Calculated properties

With r2SCAN meta-GGA, we obtain for the (0001) surface of YZnGe [P63/mmc] a surface formation energy of 1.52 J m-2.
Calculations on Co4 Cu1 Ni3 [P2/m, no. 10] with MACE-MPA-0 (machine-learned potential) yield a Voigt–Reuss–Hill shear modulus of 102.5 GPa, an isotropic Young's modulus in the Voigt–Reuss–Hill (VRH) scheme of 263.8 GPa, a Voigt-Reuss-Hill Poisson ratio ν$_{VRH}$ of 0.287, a v$_{L}$ (polycrystal) of 6.206 km/s, a shear sound speed (polycrystalline) of 3.390 km/s and a Debye temperature from elastic constants of 505.1 K.
With PBEsol+DMFT, we obtain for the Co1 Mn1 S3(010) surface [P2$_{1}$/m, no. 11] (film 9.8 angstroms in thickness) a largest lasting magnetic moment of any d shell in the paramagnetic regime of 2.101 μB and an instantaneous d-shell moment (maximum over sites) of 2.660 μB.
Calculations on half-Heusler YbPtSb with r2SCAN meta-GGA yield an absolute value of the spin moment μ$_{S}$ at the Yb site (SOC included) of 0.41 μB.
Calculations on C5 W6 [P6$_{3}$/mcm, no. 193] with r2SCAN meta-GGA yield an E$_{form}$ of -0.07 eV/atom.
Calculations on Al1 As6 In6 P1 [R3m, no. 160] with HSE06 hybrid DFT yield a calculated minimum direct band gap of 0.681 eV.
With r2SCAN+rVV10, we obtain for an In(101)/MgAl$_{2}$O$_{4}$(001) (spinel type) stack (remark: this method failed a lab check: a work of adhesion's change between two substrates) a work of interfacial separation per unit area of 0.46 J m-2, a work of adhesion (capped at twice the metal surface energy) of 0.46 J m-2 and an angle of contact of 97 degrees.
Calculations on the Gd1 Os2 Si2(100) surface [I4/mmm, no. 139] (film 4.1 angstroms in thickness) with r2SCAN meta-GGA yield a magnetization M of 1.58 μB/atom.
Calculations on Ag2 Cu3 Ga8 [P2/m, no. 10] with r2SCAN meta-GGA yield an interband imaginary permittivity ε″ at 0.5 eV of 92, an interband imaginary permittivity ε″ at 0.75 eV of 69, an interband imaginary permittivity ε″ at 1 eV of 50, an interband imaginary permittivity ε″ at 1.25 eV of 43, an interband imaginary permittivity ε″ at 1.5 eV of 39 and an interband imaginary permittivity ε″ at 2 eV of 28.
Calculations on P6/mmm AlB2(0001) on R-3 MgTiO3(0001) with r2SCAN+rVV10 yield a shortest nearest-neighbour distance across the interface of 2.92 Å and a potential step due to the interface dipole of 0.57 eV.
Calculations on Na on K's site in KNaSmTaO5 [P4/nmm] with r2SCAN with HSE06 band edges yield a ZPL (e⁻ capture at q = +1) of 4.10 eV, a Franck–Condon shift for electron capture at charge +1 of 1.81 eV, an avg. phonon energy (e⁻ capture at q = +1) of 48 meV, a Huang–Rhys factor (lower bound) for electron capture in the +1 charge state of 38.0, a classical barrier for nonradiative electron capture in the +1 charge state of 0.73 eV and a peak emission energy E$_{em}$ for electron capture at charge +1 (if radiative) of 2.29 eV.
With SevenNet-0 (machine-learned potential), we obtain for Ba1 Pt3 Si1 [P4/nmm, no. 129] (remark: without LO-TO splitting) a highest phonon wavenumber at q = 0 (without LO–TO splitting) of 303 cm⁻¹.
With r2SCAN+U, we obtain for Ni1 O7 P2 Zn1 [P$\bar{1}$, no. 2] an E$_{form}$ of -2.18 eV/atom.
With r2SCAN+rVV10, we obtain for the Ba3 S5 Zr1(210) surface [P4/mmm, no. 123] a surface formation energy of 0.61 J m-2.
Calculations on Mg5 O6 Zn1 [P$\bar{3}$m1, no. 164] (P = 10 GPa) with HSE06 hybrid DFT yield a calculated minimum direct band gap of 5.801 eV.
With DFT (PBEsol), we obtain for As2 Cu1 Ni1 Sr2 [P$\bar{6}$m2, no. 187] (using the Sr$_{2}$NiCuP$_{2}$ cell parameters) (remark: doubtful) a phonon-limited resistivity along the c axis at room temperature of 895.3 uOhm cm.
With spin-polarised G0W0@HSE06, we obtain for Cu2 Hf1 Ni1 O6 [R3, no. 146] (start: HSE06) a height of the lowest empty d state above the conduction band bottom from one-shot GW on top of HSE06 of 0.00 eV.
Calculations on Ga1 Sc1 Zn1 [P$\bar{6}$m2, no. 187] with r2SCAN meta-GGA yield a C$_{11}$ of 207 GPa, a C$_{12}$ of 48.3 GPa, a C$_{13}$ of 52.0 GPa, a C$_{33}$ of 123 GPa and a C$_{44}$ of 72.8 GPa.
Calculations on electrons in Ba2Si5N8 [Pmn21] with r2SCAN+SOC yield a Seebeck coefficient (1e+18 cm⁻³ doping, 300 K) of -589 μV/K, a Seebeck coefficient (1e+19 cm⁻³ doping, 300 K) of -391 μV/K, a Seebeck coefficient (1e+20 cm⁻³ doping, 300 K) of -196 μV/K and a Seebeck coefficient (1e+21 cm⁻³ doping, 300 K) of -46 μV/K.
With r2SCAN+rVV10, we obtain for a cubic InSb(111)A/rhombohedral ZnTiO$_{3}$(0001) junction an interface separation energy of 0.82 J m-2 and a shortest nearest-neighbour distance across the interface of 2.35 Å.
Calculations on ilmenite FeTiO$_{3}$ [R$\bar{3}$, no. 148] with r2SCAN meta-GGA yield a ρ$_{calc}$ of 4.91 g cm⁻³, an energy above the convex hull of competing phases of 28 meV atom⁻¹ and an atomisation energy per atom of 6.12 eV/atom. Experimentally, it has a density of 4.7 g/cm³ (ilmenite).
Calculations on ordered Hf$_{0.75}$Zr$_{0.25}$O$_{2}$ [P$\bar{1}$, no. 2] with SevenNet-0+D3(BJ) (machine-learned potential) yield an E$_{form}$ of -3.51 eV/atom.
Calculations on Cu1 Pd2 Y2 [C2/m, no. 12] with r2SCAN meta-GGA yield an unscreened plasma frequency of 3.55 eV, a Fermi velocity v$_{F}$ (rms) of 4.42 ×10⁵ m/s, a λ × ρ$_{0}$ of 18.7 ×10⁻¹⁶ Ω m², a minimum plasma frequency of 3.10 eV, a largest principal plasma frequency of 3.80 eV and a product of resistivity and electron mean free path along the most favourable axis of 16.0 ×10⁻¹⁶ Ω m².
Calculations on LuTa6Cl18 [R-3] with r2SCAN+rVV10 shifted to the HSE06 gap yield a direct absorption coefficient at 589 nm of 1.3 per μm.
With r2SCAN+rVV10, we obtain for C$_{22}$H$_{24}$Eu$_{2}$O$_{16}$ [P$\bar{1}$, no. 2] a C$_{11}$ of 54.8 GPa, a C$_{12}$ of 10.5 GPa, a C$_{13}$ of 13.7 GPa, a C$_{22}$ of 49.8 GPa, a C$_{23}$ of 25.5 GPa and a C$_{33}$ of 88.5 GPa.
Calculations on P1 Pt3 Y1 [P4mm, no. 99] with r2SCAN meta-GGA yield an average Y Bader charge of 1.90 e, an average Pt Bader charge of -0.65 e and an average P Bader charge of 0.05 e.
With DFT (PBEsol), we obtain for Ca4 Ge1 S5 [I4, no. 79] a V/N of 22.0 Å^3/atom.
Calculations on Ni1 Ta4 [I4/m, no. 87] with PBEsol+DMFT yield a largest lasting magnetic moment of any d shell in the paramagnetic regime of 0.124 μB, an instantaneous d-shell moment (maximum over sites) of 1.074 μB and a quasiparticle mass enhancement factor m*/m$_{b}$ of 1.092.
Calculations on valence-band holes in vysotskite (PdS) [P4$_{2}$/m, no. 84] with r2SCAN+SOC (remark: The undoped crystal's own electrons and holes change the coefficient by 10 μV/K or more up to 10¹⁹ per cm³ at 300 K, up to 10²⁰ at 600 K and up to 10²¹ at 900 K, and the second set's often at heavier doping and lower temperature too. Those values, of which some even have their sign reversed, hang on the gap, and on giving electrons and holes the same relaxation time. r2SCAN usually makes a gap too narrow. HSE06 gives these bands a gap of 0.87 eV) yield a (PF/τ)_max (300 K) of 23 ×10¹⁰ W/(m K² s), a (PF/τ)_max (600 K) of 34 ×10¹⁰ W/(m K² s) and a (PF/τ)_max (900 K) of 28 ×10¹⁰ W/(m K² s).
Calculations on F19 Mg1 O5 V6 [P1, no. 1] with r2SCAN+U+rVV10 shifted to the HSE06 gap yield a lowest photon energy with direct absorption coefficient α$_{dir}$ ≥ 1 μm⁻¹ of 3.11 eV, a calculated absorption onset energy minus bandgap of 0.12 eV, a lowest photon energy with direct absorption coefficient α$_{dir}$ ≥ 10 μm⁻¹ of 3.77 eV, a direct absorption coefficient at 589 nm of 0.00 per μm and an ideal solar cell efficiency η (thickness L = 0.5 μm, direct absorption) of 1.8 %.
Calculations on Ca2 N1 Nb1 O3 [Cmc2$_{1}$, no. 36] with r2SCAN meta-GGA yield an absolute value of eQV_zz/h at the niobium nucleus of 58.4 MHz, a Nb NQR frequency ν$_{NQR}$ (highest line) of 9.72 MHz, a V$_{zz}$ at the N nucleus of -1.12 ×10²¹ V/m², an EFG asymmetry parameter η at the N site of 0.19, an absolute value of eQV_zz/h at the nitrogen nucleus of 0.555 MHz and a N NQR frequency ν$_{NQR}$ (highest line) of 0.443 MHz.
Calculations on Cl4 O1 Ru1 Tl1 [C2/m, no. 12] with PBEsol+DMFT yield a largest lasting magnetic moment of any d shell in the paramagnetic regime of 0.146 μB, an instantaneous d-shell moment (maximum over sites) of 1.595 μB and a quasiparticle mass enhancement factor m*/m$_{b}$ of 1.108.